Simulation summary

Within DFT-PBEsol, Al2CaSr (Amm2) is found to have a lowest optical phonon frequency at Γ (imaginary shown as negative) of 117.8 cm^-1.

Y2MgCrO6 (P-1) was studied in r²SCAN+U, where its hole eff. mass (13° from [110]) equals 4.0 m_e and its hole eff. mass (14° from [101]) equals 5.2 m_e.

Within HSE06+D3(BJ), W3ReS2Se6 (Pm) is found to have a N(E) within ~0.4 eV of E_F of 0.155 states/eV per atom.

W5Fe (P4/mmm) was studied in DFT (LDA), where its N(E) within ~0.2 eV of E_F equals 0.669 states/eV per atom, its spin polarisation near the Fermi level equals 10.23 % and its highest spin magnetic moment among all atomic sites equals 1.751 Bohr magnetons.

Within DFT (r2SCAN), the 189Os Mössbauer spectrum of OsTl2Na2O6 (C2/m) is found to have an isomer shift δ at the Os site referred to the iridium-189 source of -2.36 mm/s.

A missing Ga atom in GaCdAsS (R3m) was studied in r²SCAN with HSE06 band edges, where its ZPL energy for hole capture by the +2 charge state equals 0.80 eV, its lattice relaxation energy for hole capture by the +2 charge state equals 0.71 eV, its mean phonon energy E_ph for capture of a hole by the +2 charge state equals 17 meV, its lower bound to the Huang-Rhys S factor for hole capture at a centre in charge state +2 equals 42.7 and its classical NMP hole-capture barrier (initial charge state +2) equals 0.00 eV.

Pd(100) (Fm-3m) grown on BaO(100) (Fm-3m), fit 2 was studied in r²SCAN+rVV10, where its minimum atom–atom distance between film and substrate equals 2.21 Å and its dipole-induced potential shift at the interface equals 2.87 eV.

Hole transport in AlGeS (R-3m) was studied in HSE06 + spin-orbit coupling, where its thermoelectric power (TEP) at 600 K with doping of 1e+18 per cubic centimetre equals 478 μV/K, its thermoelectric power (TEP) at 600 K with doping of 1e+19 per cubic centimetre equals 284 μV/K and its thermoelectric power (TEP) at 600 K with doping of 1e+20 per cubic centimetre equals 122 μV/K.

Within HISS, Al substituting for Ge (site 1 of 5) in Sn5Ge5Si2 (P3m1) (substitution level 1/15) (remark: doubtful) is found to have a M_tot per cell of 0.500 Bohr magnetons and a highest spin magnetic moment among all atomic sites of 0.037 Bohr magnetons.

Within DFT (r2SCAN), a (311) film of PtAl2 (about 7 Å thick) is found to have a WF of 4.5 eV.

L10 NiCu (P4/mmm) (u: 4.0, double counting: fixed, bands: r2scan, kelvin: 600) was studied in r²SCAN+DMFT at 600 K with U = 4 eV and a fixed double counting, where its relative DMFT spectral weight of the magnetic ions at the poorer gap edge (taken as 0 for no gap or a gap set by a wide band) equals 0.00 %.

Ga2CuIr4Fe (P4/mmm) was studied in DFT (r2SCAN), where its unscreened plasma energy of the conduction electrons equals 5.23 eV, its smallest principal Drude plasma energy ħω_p equals 5.09 eV, its position of the lowest plasmon resonance equals 20.50 eV, its fraction of incident sunlight absorbed by an opaque specimen equals 44 %, its luminous transmittance T_lum for a 10 nm thin film equals 20 % and its hyperbolic window width equals 0.00 eV.